Simulation summary

At the r²SCAN+rVV10 level, Rb2LiTaO4 (I-4, no. 82) shows a ρ of 5.08 g cm⁻³, a formation energy with respect to competing phases of 32 meV atom⁻¹ and an atomisation energy per atom of 5.39 eV/atom.

At the PBE level, RbMnF4 (P2, no. 3) shows a ρ of 3.41 g cm⁻³ and an atomisation energy per atom of 4.17 eV/atom.

According to r2SCAN, Hf4IrTl (P4/mmm, no. 123) has a ρ of 14.92 g cm⁻³, a formation energy with respect to competing phases of 40 meV atom⁻¹, an atomisation energy per atom of 6.16 eV/atom and a DOS(EF) of 0.55 per eV per atom.

At the PBE level, Ti4Rh (I4/mmm, no. 139) shows a ρ of 6.01 g cm⁻³, an atomisation energy per atom of 5.70 eV/atom and a DOS(EF) of 1.50 per eV per atom.